Simulation summary

## C₁₁H₁₁NO₃S in P-1
r²SCAN+rVV10 results
mean atoms-in-molecules (AIM) charge on C: 0.33 e
mean atoms-in-molecules (AIM) charge on H: 0.11 e
mean atoms-in-molecules (AIM) charge on O: -1.24 e
mean atoms-in-molecules (AIM) charge on N: -1.31 e
mean atoms-in-molecules (AIM) charge on S: 0.17 e

## NiSc in Pnma
r2SCAN results
mean atoms-in-molecules (AIM) charge on Sc: 1.47 e
mean atoms-in-molecules (AIM) charge on Ni: -1.47 e

## Ga₃Mo₂Zn₉ in P-3m1
r2SCAN results
mean atoms-in-molecules (AIM) charge on Mo: 0.14 e
mean atoms-in-molecules (AIM) charge on Zn: 0.00 e
mean atoms-in-molecules (AIM) charge on Ga: -0.08 e

## AgBa₂Ge in P2₁/m
r2SCAN results
mean atoms-in-molecules (AIM) charge on Ba: 1.16 e
mean atoms-in-molecules (AIM) charge on Ag: -0.89 e
mean atoms-in-molecules (AIM) charge on Ge: -1.43 e

## CoIn₂Se₄ in I-4
r²SCAN+rVV10 results
mean atoms-in-molecules (AIM) charge on Co: 0.79 e
mean atoms-in-molecules (AIM) charge on In: 1.11 e
mean atoms-in-molecules (AIM) charge on Se: -0.75 e

## Zr4Fe4Ge7 in I4/mmm
r2SCAN results
mean atoms-in-molecules (AIM) charge on Zr: 1.38 e
mean atoms-in-molecules (AIM) charge on Fe: 0.06 e
mean atoms-in-molecules (AIM) charge on Ge: -0.82 e

## ordered LaMg₀.₅Zn₂.₅ in Cmcm
r2SCAN results
mean atoms-in-molecules (AIM) charge on La: 1.24 e
mean atoms-in-molecules (AIM) charge on Mg: 0.88 e
mean atoms-in-molecules (AIM) charge on Zn: -0.67 e

## AcAgHg2F8 in I-4m2
r2SCAN results
mean atoms-in-molecules (AIM) charge on Ag: 0.81 e
mean atoms-in-molecules (AIM) charge on Hg: 1.37 e
mean atoms-in-molecules (AIM) charge on Ac: 2.49 e
mean atoms-in-molecules (AIM) charge on F: -0.76 e

## Ce₃S₆Zn in Cmc2₁
r2SCAN results
mean atoms-in-molecules (AIM) charge on Ce: 1.97 e
mean atoms-in-molecules (AIM) charge on Zn: 0.95 e
mean atoms-in-molecules (AIM) charge on S: -1.14 e

## ordered Sr₀.₅Ca₀.₅GeN₂ in I-4
r2SCAN results
mean atoms-in-molecules (AIM) charge on Sr: 1.49 e
mean atoms-in-molecules (AIM) charge on Ca: 1.51 e
mean atoms-in-molecules (AIM) charge on Ge: 1.99 e
mean atoms-in-molecules (AIM) charge on N: -1.74 e

## F₄SnTl₂ in P2₁/m
r2SCAN results
mean atoms-in-molecules (AIM) charge on Tl: 0.85 e
mean atoms-in-molecules (AIM) charge on Sn: 1.53 e
mean atoms-in-molecules (AIM) charge on F: -0.80 e

## CoRh₉V₂ in P4/mmm
r2SCAN results
mean atoms-in-molecules (AIM) charge on V: 1.30 e
mean atoms-in-molecules (AIM) charge on Co: 0.49 e
mean atoms-in-molecules (AIM) charge on Rh: -0.34 e

## Fr2KAt3 in P-3m1
r²SCAN+rVV10 results
mean atoms-in-molecules (AIM) charge on Fr: 0.79 e
mean atoms-in-molecules (AIM) charge on K: 0.83 e
mean atoms-in-molecules (AIM) charge on At: -0.80 e

## CaInSn4 in Cmmm
r2SCAN results
mean atoms-in-molecules (AIM) charge on Ca: 1.36 e
mean atoms-in-molecules (AIM) charge on In: -0.07 e
mean atoms-in-molecules (AIM) charge on Sn: -0.32 e

## GeTe₂ in Ibam
r²SCAN+rVV10 results
mean atoms-in-molecules (AIM) charge on Ge: 0.45 e
mean atoms-in-molecules (AIM) charge on Te: -0.22 e

## Ba2Au5In3 in Ibam
r2SCAN results
mean atoms-in-molecules (AIM) charge on Ba: 1.37 e
mean atoms-in-molecules (AIM) charge on Au: -0.83 e
mean atoms-in-molecules (AIM) charge on In: 0.47 e

## YBS3 in P21/c
r2SCAN results
mean atoms-in-molecules (AIM) charge on Y: 2.07 e
mean atoms-in-molecules (AIM) charge on B: 1.76 e
mean atoms-in-molecules (AIM) charge on S: -1.28 e

## Zr2As3Se in P4mm
r2SCAN results
mean atoms-in-molecules (AIM) charge on Zr: 1.79 e
mean atoms-in-molecules (AIM) charge on As: -0.83 e
mean atoms-in-molecules (AIM) charge on Se: -1.10 e

## Ag₂AsKSSe₃ in Cm
r²SCAN+rVV10 results
mean atoms-in-molecules (AIM) charge on K: 0.82 e
mean atoms-in-molecules (AIM) charge on Ag: 0.36 e
mean atoms-in-molecules (AIM) charge on As: 0.78 e
mean atoms-in-molecules (AIM) charge on Se: -0.54 e
mean atoms-in-molecules (AIM) charge on S: -0.70 e

## Ca₅Pd₄Pt in P4/mmm
r2SCAN results
mean atoms-in-molecules (AIM) charge on Ca: 1.34 e
mean atoms-in-molecules (AIM) charge on Pd: -1.30 e
mean atoms-in-molecules (AIM) charge on Pt: -1.49 e

## Rb3LaBi2Te6 in C2/m
r²SCAN+rVV10 results
mean atoms-in-molecules (AIM) charge on Rb: 0.77 e
mean atoms-in-molecules (AIM) charge on La: 1.76 e
mean atoms-in-molecules (AIM) charge on Bi: 0.91 e
mean atoms-in-molecules (AIM) charge on Te: -0.98 e

## Hf4Ti2In3N3 in C2/c
r2SCAN results
mean atoms-in-molecules (AIM) charge on Hf: 1.50 e
mean atoms-in-molecules (AIM) charge on Ti: 1.36 e
mean atoms-in-molecules (AIM) charge on In: -0.90 e
mean atoms-in-molecules (AIM) charge on N: -2.00 e

## BiMg₂Se in R-3m
r2SCAN results
mean atoms-in-molecules (AIM) charge on Mg: 1.61 e
mean atoms-in-molecules (AIM) charge on Bi: -1.47 e
mean atoms-in-molecules (AIM) charge on Se: -1.76 e

## PS₄Sb in P-1
r²SCAN+rVV10 results
mean atoms-in-molecules (AIM) charge on Sb: 1.32 e
mean atoms-in-molecules (AIM) charge on P: 1.54 e
mean atoms-in-molecules (AIM) charge on S: -0.72 e